Computed values

Task: estimate the PET-OMAD-S (machine-learned potential) result for ScIn3N4 (Pm-3m).
Answer: cell volume (8 atoms) 98.15 Å³ and volume per atom 12.27 Å³

Q: What does PET-OMat-S (machine-learned potential) give for niobium(III) nitride (NbN) (#186)?
A: The volume of the unit cell is 53.75 Å³ and the number of formula units Z is 2.

Q: What does r2SCAN+SOC give for Hf6CN2 (P-31m)?
A: The conventional cell volume is 141.7 Å³ and the number of formula units Z is 1.

Q: What does LAK give for α-caesium lead bromide?
A: The unit cell volume (Z = 1) is 216.2 Å³.